compound; space group; theory; conventional cell volume [Å³]; number of atoms in the cell; volume per atom [Å³]
Ba₂HfS₄; I4/mmm; r2SCAN+rVV10; 381.5; 14; 27.25